Calculated properties

Calculations on orthorhombic C2 N2 Ti1 Zr7 (Imm2, no. 44) with DFT-r2SCAN yield a heat of formation of -1.04 eV atom⁻¹.
With DFT-HSE06, we obtain for monoclinic C12H12Cl2N2Zn (P2_1/m, no. 11) a calculated minimum direct band gap of 3.75 eV and a calculated band gap including spin-orbit coupling of 3.75 eV.
With DFT-HSE06, we obtain for hexagonal C1 La2 N2 O2 (P6_3/mmc, no. 194) a calculated bandgap of 5.04 eV.
With r2SCAN with spin–orbit coupling, we obtain for electrons in Ca4AsNSe (I4mm) a maximum power factor divided by relaxation time at 300 K of 3.1 ×10¹⁰ W/(m K² s), a maximum power factor divided by relaxation time at 600 K of 8.4 ×10¹⁰ W/(m K² s) and a maximum power factor divided by relaxation time at 900 K of 15 ×10¹⁰ W/(m K² s).
With DFT-r2SCAN, we obtain for orthorhombic Ba2 Sn1 Zn3 (Fmmm, no. 69) an unscreened Drude plasma energy of 2.42 eV, a minimum unscreened ħω_p over polarizations of 1.72 eV, a lowest plasmon energy of 9.73 eV, a localised surface plasmon Q factor (−ε1/ε2) for 633 nm light of 0.49, a fraction of incident sunlight absorbed by an opaque specimen of 48 % and a luminous transmittance of a 10 nm thick film of 49 %.
Calculations on monoclinic As1 Ga1 In3 P3 (Cm, no. 8) (-1.2% isotropic strain within the (001) plane) with PET-MAD-S 1.6 (machine-learned potential) yield a lowest zone-center optical phonon frequency (negative if imaginary) of 50.64 1/cm.
Calculations on holes in Pb2PdBr6 (P21/c) with r2SCAN with spin–orbit coupling (remark: The undoped crystal's own electrons and holes change the coefficient by 10 μV/K or more up to 10¹⁸ per cm³ at 900 K, and the second set's often at heavier doping and lower temperature too. Those values hang on the gap, and on giving electrons and holes the same relaxation time. r2SCAN usually makes a gap too narrow. HSE06 gives these bands a gap of 2.34 eV) yield a thermoelectric power (TEP) at 600 K with doping of 1e+18 per cubic centimetre of 739 μV K⁻¹, a thermoelectric power (TEP) at 600 K with doping of 1e+19 per cubic centimetre of 541 μV K⁻¹, a thermoelectric power (TEP) at 600 K with doping of 1e+20 per cubic centimetre of 342 μV K⁻¹ and a thermoelectric power (TEP) at 600 K with doping of 1e+21 per cubic centimetre of 137 μV K⁻¹.
With DFT-r2SCAN, we obtain for ErZnSn2 (P4/nmm) an average Bader volume of Er of 17.2 Å^3, an average Bader volume of Zn of 17.4 Å^3 and an average Bader volume of Sn of 28.1 Å^3.
Calculations on orthorhombic O1 Sb1 Sc2 (Pmmn, no. 59) with DFT-r2SCAN yield an interband imaginary permittivity ε″ at 3 eV of 11 and an interband imaginary permittivity ε″ at 5 eV of 7.7.
Calculations on rhombohedral Ce1 Rb3 Se8 Sm3 (R-3m, no. 166) with r2SCAN+rVV10 shifted to the HSE06 gap yield a long-wavelength index of refraction of 2.27, a clamped-ion dielectric permittivity ε(∞) of 5.15, a n at 589 nm of 2.52, a long-wavelength birefringence of 0.206, a Δn(589 nm) of 0.382 and a lowest photon energy with direct absorption coefficient α_dir ≥ 1 μm⁻¹ of 2.34 eV.
Calculations on hexagonal Ba3 In3 Pd1 Sn2 (P-62m, no. 189) with DFT-r2SCAN yield a ρλ figure of merit along the worst transport axis of 36.9 ×10⁻¹⁶ Ω m².
With HSE06 with spin–orbit coupling, we obtain for mobile holes (h⁺) in monoclinic Bi1 In1 S3 (P2_1/m, no. 11) a thermoelectric power (TEP) at 300 K with doping of 1e+18 per cubic centimetre of 658 μV K⁻¹, a thermoelectric power (TEP) at 300 K with doping of 1e+19 per cubic centimetre of 460 μV K⁻¹, a thermoelectric power (TEP) at 300 K with doping of 1e+20 per cubic centimetre of 263 μV K⁻¹ and a thermoelectric power (TEP) at 300 K with doping of 1e+21 per cubic centimetre of 83 μV K⁻¹.
With DFT-HSE06, we obtain for rhombohedral Al2 As3 In5 P4 (R3m, no. 160) (+2.4% isotropic strain within the (0001) plane) a lowest zone-center optical phonon frequency (negative if imaginary) of 31.81 1/cm.
Calculations on Ag(O2)F (C2221) with DFT-r2SCAN yield a bulk modulus B of 24 GPa.
Calculations on orthorhombic Ba1 Cu1 Sn4 (Cmcm, no. 63) with DFT-r2SCAN yield an interband imaginary permittivity ε″ at 3 eV of 11 and an interband imaginary permittivity ε″ at 5 eV of 5.2.
Calculations on monoclinic C1 N1 Ti4 (P2_1/c, no. 14) with DFT-r2SCAN yield a relative increase in electrical resistivity with temperature at 300 K of 0.44 % per K, a resistivity ρ at T = 77 K of 2.1 micro-ohm cm, a 8 nm wire resistivity at 300 K along the best of three axes of 45 micro-ohm cm, a current-weighted electron mean free path at 300 K of 5.0 nm, a Drude lifetime τD at T = 300 K of 13 fs and a Wiedemann–Franz estimate of κe at T = 300 K of 25 W/(m K).